First-principles data

- intermetallic Nb$_{2}$V$_{2}$PdIn in Cmm2, [010] axis strained uniaxially by -2.4%: r²SCAN longest center-to-vertex distance in the Pd coordination polyhedron 3.391 angstrom, average strain perpendicular to the loading direction 0.749 %